Simulation summary

As2SO6 (001) [P21212] with an Ag (110) [Fm-3m] overlayer was studied in r2SCAN+rVV10 with HSE06 band edges (remark: this method failed a lab check: a barrier's change between two metals on one substrate), where its n-type SBH equals 1.74 eV and its p-type SBH equals 3.98 eV.

NaBiO3 (0001) [R-3] with an Ag (111) [Fm-3m] overlayer was studied in r2SCAN+rVV10 with HSE06 band edges (remark: this method failed a lab check: a barrier's change between two metals on one substrate), where its n-type SBH equals -0.271 eV and its p-type SBH equals 2.91 eV.